Calculated properties

At the r²SCAN level, tetragonal Zn2Ag2Sr (I4/mmm, no. 139) shows a ρ × λ (worst axis) of 16.4 ×10⁻¹⁶ Ω m².